Calculated properties

## Y3AsSe2 in C2/m
r²SCAN results
volume: 24.2 Å^3/atom

## Ba4SSe3 in P4/mmm
TM results
hole conductivity effective mass (directional harmonic mean): 0.546 m_0

## Cu4Zn3 in I4/mmm
r²SCAN results
abs. cross section per particle volume (small sphere in water, 400–700 nm): 28 μm²/μm³
abs. cross section per particle volume (small sphere in water, 700–1350 nm): 0.62 μm²/μm³

## W2Ru5Ir in Amm2
r²SCAN results
resistivity–mean free path product along the worst axis: 12.4 ×10⁻¹⁶ Ω m²

## Ca2TiIrO6 in P21/c
r²SCAN results
Ti NQCC (absolute value): 4.12 MHz
highest NQR transition frequency for Ti: 0.839 MHz

## Y2RuB10 in Pbam, 99Ru Mössbauer spectroscopy
r²SCAN results
Ru isomer shift relative to Ru metal: -0.04 mm/s
signed quadrupole coupling constant (QCC) of Ru: -0.30 mm/s
V_zz(Ru): -3.89 ×10²¹ V/m²
η_Q(Ru): 0.94

## Ti7Zn3 in C2/m
r²SCAN results
compression modulus: 104 GPa

## ordered W0.25Mo0.75 in Cmmm
r²SCAN results
nearest-neighbour Mo–Mo distance: 2.73 angstrom
nearest-neighbour W–W distance: 2.73 angstrom

## NaTl2NbSe4 in I-42m
r²SCAN results
remark: doubtful
m_e*: 0.84 m_0

## Mo3Al4B2 in P-3m1
r²SCAN results
magnetic moment per atom: 0.00 μB/atom

## VMoO5 in Cm
HSE results
high-frequency dielectric constant: 8.04
refractive index: 2.84
optical anisotropy Δn: 1.837
reflectivity below the band gap: 0.229
α_e: 15.1 Å³ per formula unit

## Mg4N2BrI in R-3m
TM results
formation energy: -0.93 eV atom⁻¹

## Ga8TeSe5S2 in P1, neutral tellurium-on-gallium antisite defect (site 6 of 8), 32-atom cell, chemical potentials of the pure elements
N12 results
remark: doubtful: it includes the strain energy of another functional's geometry
E_form: 2.63 eV

## KLi2(OH)3 in P21/m, (001) surface, ending in H over O, from the bulk band edges
HSE results
surface ionisation energy: 5.90 eV

## TiMo in Cmmm
r²SCAN results
Ti 3d partial density of states at the Fermi level per eV per Ti atom: 1.10
Mo 4d partial density of states at the Fermi level per eV per Mo atom: 0.85

## Ti3SnO8 in Cmmm
r²SCAN results
calculated density: 4.99 g/cm^3
energy relative to the most stable decomposition products: 35 meV atom⁻¹
energy of cohesion: 6.26 eV atom⁻¹

## MgGa2VO6 in P1
r²SCAN+U results
shortest V–O bond length: 1.79 angstrom
shortest Ga–O bond length: 1.89 angstrom
shortest Mg–O bond length: 2.01 angstrom

## Ag2ScAlO4 in P-3m1, for T = 300 K
r²SCAN results
wavenumber below which modes carry 50% of the heat in a polycrystal with 100 nm grains: 145 cm-1
wavenumber below which modes carry 90% of the heat in a polycrystal with 100 nm grains: 339 cm-1

## L12 Ni3Fe in Pm-3m, indium incorporated on the nickel sublattice, 1 of 24 replaced
GGA-PBEsol results
remark: doubtful
net spin magnetisation per cell: 36.47 μ_B

## Ca2Bi2Se5 in P-3m1, bismuth-on-selenium antisite defect, Wyckoff 2d, x = 1/3, y = 2/3, z = 0.41
HSE results
charge-state transition level (-1/+3) referenced to the VBM: 0.59 eV
charge-state transition level (-1/+3) under the CBM: 0.85 eV

## Tb2Ni2Zn in Immm
r²SCAN results
nearest-neighbour Ni–Ni distance: 2.47 angstrom
shortest Ni–Zn bond length: 2.55 angstrom
shortest Tb–Ni bond length: 2.80 angstrom

## PtSbP in P213
r²SCAN results
electron effective mass for density of states calculations: 0.63 m_0
conduction-band effective DOS at 300 K: 1.3e+19 cm⁻³
energy separation to the next conduction band: 0.00 eV
valence-band hole effective mass: 0.22 m_0
hole density-of-states effective mass: 1.2 m_0
hole effective density of states (Nv) at 300 K: 3.5e+19 cm⁻³

## CaAl2Si3O10·2H2O in Cc
r²SCAN results
splitting of the top two valence bands: 0.00 eV

## CdZnSe2 in I-42d, F on Se's site
r²SCAN+rVV10 with HSE06 band edges results
no-phonon line energy for hole trapping by the defect in charge state -1: 1.35 eV
relaxation energy E_rel (hole capture, initial charge -1): 0.50 eV
mean energy of the phonons coupled to hole capture by a centre of charge -1: 18 meV
Huang–Rhys factor (lower bound) for hole capture in the -1 charge state: 28.2
classical NMP hole-capture barrier (initial charge state -1): 0.36 eV
PL band maximum ħω_max for radiative capture of a VBM hole in charge state -1: 0.85 eV

## MgCoP2O7 in C2
GW (G0W0 from r²SCAN) results
calculated lowest direct bandgap: 5.16 eV
calculated energy gap including spin-orbit interaction: 5.14 eV
quasiparticle weight at the valence band maximum: 0.73
QP weight at the CBM: 0.71

## La3Zn2Ge2 in Immm
r²SCAN results
La 5d partial density of states at the Fermi level per eV per La atom: 0.71
La 4f partial density of states at the Fermi level per eV per La atom: 0.049
Zn 3d partial density of states at the Fermi level per eV per Zn atom: 0.008
Ge 4s partial density of states at the Fermi level per eV per Ge atom: 0.006
Ge 4p partial density of states at the Fermi level per eV per Ge atom: 0.086

## YScO3(110) (Pnma) covered by Ge2ON2(110) (Cmc21)
r²SCAN+rVV10 results
work of separation: 2.28 J/m²
shortest interatomic distance across the interface: 1.75 angstrom
dipole-induced potential shift at the interface: 0.83 eV

## GaAlNAs in P2221, -2% biaxial strain in the (010) plane
AM05 results
remark: doubtful: the average over energy may be far from the value at the Fermi level itself, and can even change the other way
electronic DOS in a window of about ±0.2 eV centered on the Fermi energy: 0.177 states/eV per atom

## Tl2SI6 in Fm-3m
r²SCAN+rVV10 results
shortest S–I bond length: 2.72 angstrom
shortest Tl–I bond length: 3.87 angstrom

## BaV2HfO6 in P4/mmm
HSE results
magnetic moment per atom: 0.40 μB/atom

## Rb3NbF7 in Cm
r²SCAN results
magnetic moment per atom: 0.09 μB/atom

## Zr7Bi in Fm-3m
r²SCAN results
N(E_F) with SOC: 1.28 per eV per atom